First-principles data

* La4NiSe3 (space group P2/c): r²SCAN+rVV10 La 5d partial density of states at the Fermi level per eV per La atom 0.69, La 4f partial density of states at the Fermi level per eV per La atom 0.074, Ni 3d partial density of states at the Fermi level per eV per Ni atom 0.17, Se 4p partial density of states at the Fermi level per eV per Se atom 0.055
* Y₂Co₃Ga (space group P6₃/mmc, No. 194): r²SCAN Y 4d partial density of states at the Fermi level per eV per Y atom 0.33, Co 3d partial density of states at the Fermi level per eV per Co atom 0.52, Ga 4s partial density of states at the Fermi level per eV per Ga atom 0.010, Ga 4p partial density of states at the Fermi level per eV per Ga atom 0.41
* CaYNi₂In₄ (space group Amm2, No. 38): r²SCAN Ca 3d partial density of states at the Fermi level per eV per Ca atom 0.32, Y 4d partial density of states at the Fermi level per eV per Y atom 0.73, Ni 3d partial density of states at the Fermi level per eV per Ni atom 0.38, In 5s partial density of states at the Fermi level per eV per In atom 0.043, In 5p partial density of states at the Fermi level per eV per In atom 0.36
* Ti3InAl2 (space group P4/mmm): r²SCAN Ti 3d partial density of states at the Fermi level per eV per Ti atom 1.18, In 5s partial density of states at the Fermi level per eV per In atom 0.015, In 5p partial density of states at the Fermi level per eV per In atom 0.17, Al 3p partial density of states at the Fermi level per eV per Al atom 0.14
* Ti2RhPtGa2 (space group P-6m2): r²SCAN Ti 3d partial density of states at the Fermi level per eV per Ti atom 1.03, Rh 4d partial density of states at the Fermi level per eV per Rh atom 0.43, Pt 5d partial density of states at the Fermi level per eV per Pt atom 0.28, Ga 4s partial density of states at the Fermi level per eV per Ga atom 0.048, Ga 4p partial density of states at the Fermi level per eV per Ga atom 0.30
* Ti₄Fe₂Ga₅ (space group P2/m, No. 10): r²SCAN Ti 3d partial density of states at the Fermi level per eV per Ti atom 0.68, Fe 3d partial density of states at the Fermi level per eV per Fe atom 0.48, Ga 4s partial density of states at the Fermi level per eV per Ga atom 0.022, Ga 4p partial density of states at the Fermi level per eV per Ga atom 0.21
* Sc7Pd2TeSe (space group Imm2): r²SCAN Sc 3d partial density of states at the Fermi level per eV per Sc atom 1.08, Pd 4d partial density of states at the Fermi level per eV per Pd atom 0.11, Te 5s partial density of states at the Fermi level per eV per Te atom 0.011, Te 5p partial density of states at the Fermi level per eV per Te atom 0.033, Se 4p partial density of states at the Fermi level per eV per Se atom 0.042
* Sr₂Cu₃AgP₄ (space group P-4m2, No. 115): r²SCAN Sr 4d partial density of states at the Fermi level per eV per Sr atom 0.16, Cu 3d partial density of states at the Fermi level per eV per Cu atom 0.25, Ag 4d partial density of states at the Fermi level per eV per Ag atom 0.17, P 3p partial density of states at the Fermi level per eV per P atom 0.58
* Sc₂RhPtAl₄ (space group Amm2, No. 38): r²SCAN Sc 3d partial density of states at the Fermi level per eV per Sc atom 0.90, Rh 4d partial density of states at the Fermi level per eV per Rh atom 0.34, Pt 5d partial density of states at the Fermi level per eV per Pt atom 0.17, Al 3p partial density of states at the Fermi level per eV per Al atom 0.37
* Ca₆PdAg₂ (space group Immm, No. 71): r²SCAN Ca 3d partial density of states at the Fermi level per eV per Ca atom 0.54, Pd 4d partial density of states at the Fermi level per eV per Pd atom 0.092, Ag 4d partial density of states at the Fermi level per eV per Ag atom 0.027
* Ta₄Ir₅ (space group I4/mmm, No. 139): r²SCAN Ta 5d partial density of states at the Fermi level per eV per Ta atom 0.80, Ir 5d partial density of states at the Fermi level per eV per Ir atom 0.38
* CrNi₇ (space group P-6m2, No. 187): r²SCAN Cr 3d partial density of states at the Fermi level per eV per Cr atom 1.35, Ni 3d partial density of states at the Fermi level per eV per Ni atom 1.26
* La4OsPtBr2 (space group P2/m): r²SCAN+rVV10 La 5d partial density of states at the Fermi level per eV per La atom 0.41, La 4f partial density of states at the Fermi level per eV per La atom 0.044, Os 5d partial density of states at the Fermi level per eV per Os atom 0.058, Pt 5d partial density of states at the Fermi level per eV per Pt atom 0.030, Br 4p partial density of states at the Fermi level per eV per Br atom 0.019
* MgRuO₄ (space group P2₁/c, No. 14): r²SCAN Ru 4d partial density of states at the Fermi level per eV per Ru atom 0.26, O 2p partial density of states at the Fermi level per eV per O atom 0.11
* MoPt₆In (space group P4/mmm, No. 123): r²SCAN Mo 4d partial density of states at the Fermi level per eV per Mo atom 1.28, Pt 5d partial density of states at the Fermi level per eV per Pt atom 0.44, In 5s partial density of states at the Fermi level per eV per In atom 0.015, In 5p partial density of states at the Fermi level per eV per In atom 0.21
* BaPd₂InGa (space group P4/nmm, No. 129): r²SCAN Ba 5d partial density of states at the Fermi level per eV per Ba atom 0.52, Pd 4d partial density of states at the Fermi level per eV per Pd atom 0.24, In 5s partial density of states at the Fermi level per eV per In atom 0.071, In 5p partial density of states at the Fermi level per eV per In atom 0.79, Ga 4s partial density of states at the Fermi level per eV per Ga atom 0.087, Ga 4p partial density of states at the Fermi level per eV per Ga atom 0.52
* Rb₄NaCr₃Br₁₂ (space group Im-3m, No. 229): r²SCAN+U+rVV10 Cr 3d partial density of states at the Fermi level per eV per Cr atom 0.32, Br 4p partial density of states at the Fermi level per eV per Br atom 0.037
* ZrNi₂Ge₂ (space group P4/nmm, No. 129): r²SCAN Zr 4d partial density of states at the Fermi level per eV per Zr atom 0.60, Ni 3d partial density of states at the Fermi level per eV per Ni atom 0.44, Ge 4s partial density of states at the Fermi level per eV per Ge atom 0.021, Ge 4p partial density of states at the Fermi level per eV per Ge atom 0.18
* Ca₄RhAg₂ (space group R-3m, No. 166): r²SCAN Ca 3d partial density of states at the Fermi level per eV per Ca atom 0.37, Rh 4d partial density of states at the Fermi level per eV per Rh atom 0.25, Ag 4d partial density of states at the Fermi level per eV per Ag atom 0.026
* Cu₂PtO₅ (space group C2/c, No. 15): r²SCAN+U Cu 3d partial density of states at the Fermi level per eV per Cu atom 0.070, Pt 5d partial density of states at the Fermi level per eV per Pt atom 0.24, O 2p partial density of states at the Fermi level per eV per O atom 0.13
* Mg₃Pd₆Pt (space group P2₁/m, No. 11): r²SCAN Pd 4d partial density of states at the Fermi level per eV per Pd atom 0.44, Pt 5d partial density of states at the Fermi level per eV per Pt atom 0.92
* Sc₄InSnN (space group Cmcm, No. 63): r²SCAN Sc 3d partial density of states at the Fermi level per eV per Sc atom 0.16, In 5s partial density of states at the Fermi level per eV per In atom 0.002, In 5p partial density of states at the Fermi level per eV per In atom 0.034, Sn 5s partial density of states at the Fermi level per eV per Sn atom 0.001, Sn 5p partial density of states at the Fermi level per eV per Sn atom 0.015, N 2p partial density of states at the Fermi level per eV per N atom 0.002
* NiCu₅Zn₄ (space group P4/mmm, No. 123): r²SCAN Ni 3d partial density of states at the Fermi level per eV per Ni atom 0.82, Cu 3d partial density of states at the Fermi level per eV per Cu atom 0.085, Zn 3d partial density of states at the Fermi level per eV per Zn atom 0.007
* V5Al8 (space group Fmm2): r²SCAN V 3d partial density of states at the Fermi level per eV per V atom 0.39, Al 3p partial density of states at the Fermi level per eV per Al atom 0.093